| formula | space group | method | result |
|---|---|---|---|
| 3R-niobium disulfide | - | PBE+D3(BJ) | volume of the unit cell (hexagonal axes, Z = 3) 166.4 Å³; volume per atom 18.49 Å³ |
| Pd2W3 | I4/mmm | HSE06 | unit cell volume 151.7 Å³; number of formula units Z 2 |
| Cd2Si | Fm-3m | LAK | unit cell volume (Z = 4) 280.6 Å³; volume per atom 23.38 Å³ |
| HfTaTi4 | C2/m | HSE12s | conventional cell volume (Z = 2) 218.2 Å³ |
| Mo5W | P2/m | BLYP | conventional cell volume 98.52 Å³; number of formula units Z 1 |
| La4Bi3Te | P2/c | r²SCAN | unit-cell volume 580.3 Å³; number of formula units Z 2 |
| Sn3CdO4 | P4mm | PBE+D3(BJ) | cell volume (8 atoms) 135.0 Å³ |
| GeHfNbO8Si | Cm | MACE-MPA-0 (machine-learned potential) | unit cell volume 285.3 Å³; number of formula units Z 2 |
| β-SrSi2 | I41/amd | PBE | cell volume V (Z = 4) 275.7 Å³ |
| Br7Ca2ISr2 | Cm | MACE-MPA-0+D3(BJ) (machine-learned potential) | unit-cell volume 860.6 Å³; number of formula units Z 2 |
| Cl6CsRbS | P42/mmc | PET-MAD-S 1.6 (machine-learned potential) | unit-cell volume 519.1 Å³; number of formula units Z 2 |
| SSeZr | P3m1 | PBE | unit cell volume 83.22 Å³; number of formula units Z 1 |
| potassium aluminum tungstate | R-3m | r²SCAN | volume of the conventional unit cell (hexagonal axes, 36 atoms) 676.1 Å³ |
| Ag2Pt | I4/mmm | SevenNet-l3i5 (machine-learned potential) | conventional cell volume 103.0 Å³; number of formula units Z 2 |
| SiTi | I-4m2 | PBE | volume of the conventional unit cell 63.95 Å³; number of atoms in the cell 4 |
| ZrNb3C4 | Pm-3m | SevenNet-0 (machine-learned potential) | unit-cell volume (8 atoms) 94.47 Å³ |